r2SCAN+rVV10 run on NH4La(C2O4)2 (space group P21/c) finished: Pugh ratio (K/G) = 2.32, longitudinal wave speed cL = 4.46 km/s, transverse acoustic velocity = 2.33 km/s, average acoustic velocity = 2.61 km/s, ΘD = 355 K, lower limit of lattice thermal conductivity = 1.1 W/m·K
HSE06 with spin–orbit coupling run on In0.875Al0.125As0.5625P0.4375/In0.5625Ga0.4375As on InP(001) finished: conduction band offset of In₀.₅₆₂₅Ga₀.₄₃₇₅As with respect to In₀.₈₇₅Al₀.₁₂₅As₀.₅₆₂₅P₀.₄₃₇₅ = -0.233 eV, valence band offset of In₀.₈₇₅Al₀.₁₂₅As₀.₅₆₂₅P₀.₄₃₇₅ with respect to In₀.₅₆₂₅Ga₀.₄₃₇₅As = -0.202 eV, theoretical Eg(In₀.₈₇₅Al₀.₁₂₅As₀.₅₆₂₅P₀.₄₃₇₅) = 1.036 eV, theoretical Eg(In₀.₅₆₂₅Ga₀.₄₃₇₅As) = 0.601 eV
Boltzmann equation in r2SCAN run on LiGa₃N₃H (space group P3m1), temperature: 300 finished: Tr(κL)/3 at room temperature from DFT (r2SCAN) and the Boltzmann transport equation = 19.68 W/m·K, lowest directional κL at room temperature (r2SCAN) = 4.29 W/m·K, ratio of the largest to the smallest principal lattice thermal conductivity at room temperature calculated with r2SCAN = 6.4, mean relative phonon linewidth at room temperature (r2SCAN) = 1.3 %, relative coherence contribution to the lattice thermal conductivity at room temperature (BTE, r2SCAN) = 0.74 %
GGA-PBEsol run on Y₃PdMg₂ (space group P4/mmm) finished: lowest zone-center optical phonon frequency (negative if imaginary) = 66.14 1/cm